First-principles data

* SnC7 (Cm): PBEsol average of the 4 shortest interatomic distances from the C site 1.734 Å